formula, symmetry, method, result
IrH3, R-3c, DFT-PBE, "volume of the conventional unit cell (hexagonal axes, 24 atoms) 167.5 Å³"
Pd4Ni, I4/mmm, DFT-HSE06, conventional cell volume (10 atoms) 144.2 Å³
Mg4TeS2Se, Pmm2, OFR2, cell volume (8 atoms) 203.4 Å³
KFeO2, Pbca, r2SCAN+U, unit cell volume 999.7 Å³; number of formula units Z 16